First-principles data

Task: estimate the r2SCAN result for CaRhAgH6 [F-43m].
Answer: cell volume (36 atoms) 344.5 Å³ and volume per atom 9.570 Å³

Q: What does r²SCAN+rVV10 give for La2Te3 [R-3c]?
A: The cell volume V (hexagonal axes) is 2060 Å³ and the number of formula units Z is 12.

Q: What does r2SCAN give for wurtzite-derived Zn$_{2}$PN$_{3}$?
A: The unit cell volume is 250.6 Å³ and the number of atoms in the cell is 24.

Q: What does r2SCAN give for NaSbF$_{6}$ [Fm$\bar{3}$m, no. 225]?
A: The volume of the unit cell is 566.5 Å³ and the number of atoms in the cell is 32.

Task: estimate the PBEsol result for BiNi2F9 [P321].
Answer: unit-cell volume (12 atoms) 155.4 Å³

Q: What does SOGGA give for Pd$_{2}$Cu$_{2}$Ag$_{3}$ [Cm, no. 8]?
A: The unit cell volume (14 atoms) is 201.2 Å³ and the volume per atom is 14.37 Å³.

Task: estimate the PBEsol result for NaPbSeI [R3m, no. 160].
Answer: unit cell volume (hexagonal axes) 369.9 Å³, number of formula units Z 3 and volume per atom 30.82 Å³

Task: estimate the r2SCAN result for Zr$_{2}$TcAl [P4/mmm, no. 123].
Answer: unit cell volume 74.04 Å³ and number of atoms in the cell 4

Task: estimate the r2SCAN result for Ir6SnPb5 [R32].
Answer: unit cell volume (hexagonal axes, 36 atoms) 747.3 Å³ and volume per atom 20.76 Å³

Q: What does r2SCAN give for Zr$_{4}$CoAl$_{2}$ [Cmmm, no. 65]?
A: The conventional cell volume (Z = 2) is 264.0 Å³.

Q: What does r²SCANh give for SrAg$_{8}$Cd$_{3}$Zn$_{12}$Ga$_{8}$S$_{32}$ [P1, no. 1]?
A: The cell volume (Z = 1) is 1374 Å³.

Task: estimate the GFN1-xTB (tight binding) result for laitakarite (Bi$_{4}$Se$_{3}$) [R$\bar{3}$m, no. 166].
Answer: cell volume (hexagonal axes, Z = 3) 576.6 Å³ and volume per atom 27.46 Å³

Q: What does r2SCAN give for RbBaCuC4 [I4mm]?
A: The unit cell volume is 341.6 Å³ and the number of formula units Z is 2.

Q: What does r²SCAN+rVV10 give for C4H3BrN2 [P21/c]?
A: The unit cell volume is 476.8 Å³, the number of atoms in the cell is 40 and the volume per atom is 11.92 Å³.

Task: estimate the MS-PBEl result for Sc2InSe [R-3m].
Answer: volume of the unit cell (hexagonal axes) 272.1 Å³ and number of atoms in the cell 12

Q: What does r2SCAN give for SrNi$_{2}$Ge$_{2}$ [Fmmm, no. 69]?
A: The unit cell volume (20 atoms) is 356.9 Å³.